DFT results

Y₄Zr₂C₅N (space group Cm) | BEEF-vdW | cell volume (Z = 2): 359.0 Å³ | volume per atom: 14.96 Å³
Zn3Ga (space group R-3m) | GAM (remark: doubtful: it relaxed to a cell whose proportions differ from the given one's by over 8%) | cell volume (hexagonal axes): 193.9 Å³ | number of atoms in the cell: 12 | volume per atom: 16.16 Å³
Ti₃Ir₂AuGa₂Al (space group Amm2) | SevenNet-0 (machine-learned potential) | cell volume: 284.6 Å³ | number of formula units Z: 2
V3PbC (space group Cmcm) | GGA-PBEsol | cell volume (Z = 4): 280.6 Å³
Ti₄BO (space group P2/m) | r²SCAN | cell volume: 78.47 Å³ | number of formula units Z: 1
MgCd₂Te₃ (space group Cc) | r²SCAN+rVV10 | cell volume (24 atoms): 820.8 Å³ | volume per atom: 34.20 Å³
zinc-blende aluminum arsenide (space group F-43m) | PW91 | cell volume (8 atoms): 188.0 Å³
NaGaTe₂ (space group I4/mcm) | HSEsol | cell volume: 445.1 Å³ | number of atoms in the cell: 16
Y3Au2In9 (space group Immm) | r²SCAN | cell volume (28 atoms): 674.0 Å³ | volume per atom: 24.07 Å³
CsNa₃TiO₄ (space group Cmcm) | r²SCAN | cell volume: 584.3 Å³ | number of formula units Z: 4
silicon monotelluride (space group R-3m) | optB86b-vdW | cell volume (hexagonal axes, Z = 6): 308.4 Å³
cubic perovskite lanthanum ferrite | r²SCAN | cell volume: 58.82 Å³ | number of formula units Z: 1
B11 TiAu | AM05 | cell volume (4 atoms): 65.57 Å³ | volume per atom: 16.39 Å³
AgIr2Cu (space group P4/mmm) | OFR2 | cell volume: 56.74 Å³ | number of formula units Z: 1
AgCdO₂ (space group P-1) | HSE | cell volume (Z = 2): 115.7 Å³
face-centered cubic platinum | EAM (force field) | cell volume (4 atoms): 62.84 Å³
Nb3N4 (space group Pnnm) | r²SCAN | cell volume (Z = 2): 162.1 Å³ | volume per atom: 11.58 Å³
Sc4SiPS2 (space group Cmme) | PET-OMat-S (machine-learned potential) | cell volume (Z = 4): 599.9 Å³ | volume per atom: 18.75 Å³
NaBeCrTe₃ (space group Cmcm) | r²SCAN+rVV10 | cell volume: 599.5 Å³ | number of formula units Z: 4
Mg₂IrH₇ (space group Fm-3m) | r²SCAN | cell volume: 294.0 Å³ | number of formula units Z: 4
Y₃BiO₄Br₄ (space group P4mm) | r²SCAN+rVV10 | cell volume: 243.2 Å³ | number of atoms in the cell: 12
BiTaS₄ (space group P-6m2) | PBE+D3(BJ) | cell volume: 127.8 Å³ | number of formula units Z: 1
AlInTe₂ (space group Cm) | DFT-LDA | cell volume: 214.7 Å³ | number of formula units Z: 2
TiSiC₂ (space group Pmn2₁) | r²SCAN | cell volume (Z = 2): 93.46 Å³ | volume per atom: 11.68 Å³
BaNi₂Sn₂O₇ (space group I4/mmm) | SevenNet-0 (machine-learned potential) (remark: not the ground state) | cell volume (Z = 2): 305.9 Å³
FeCo₃Au₃ (space group Cm) | EAM (force field) | cell volume (14 atoms): 190.8 Å³
YRhH₆ (space group R-3m) | GGA-PBEsol | cell volume (hexagonal axes, Z = 3): 188.8 Å³
Ba₇Fe₂Al₂Si₉ (space group Fmm2) | GGA-PBE | cell volume (Z = 4): 2192 Å³
In2AsP (space group P-4m2) | GGA-PBE | cell volume: 112.0 Å³ | number of formula units Z: 1 | volume per atom: 28.01 Å³
Fe₅O₆ (space group C2/m) | r²SCAN+U | cell volume: 235.6 Å³ | number of formula units Z: 2
cadmium oxide (space group P6₃/mmc) | HSE | cell volume: 61.32 Å³ | number of atoms in the cell: 4 | volume per atom: 15.33 Å³
ZrMoN₂ (space group P-3m1) | r²SCAN+D3(BJ) | cell volume (4 atoms): 43.83 Å³